At the SevenNet-l3i5 (machine-learned potential) level, K (space group Im-3m) shows a cell volume of 165.9 Å³, a number of atoms in the cell of 2 and a volume per atom of 82.96 Å³.
According to DFT-PBEsol, AlAgPtRh (space group F-43m) has a volume of the unit cell (16 atoms) of 237.9 Å³.